| compound | method | result |
|---|---|---|
| compound BCl3 at 250 degrees C | PBE-D3 | reaction energy ΔE on oxide -0.57 eV; log10 of the oxide selectivity -3.17; base-10 logarithm of the exposure in Pa·s needed to coat the hole 1.42 |
| Ge(iPr)Cl2(N(C(C)C)C(C)CF), 400 °C | B3LYP-D3(BJ) | reaction energy ΔE on oxide -0.48 eV |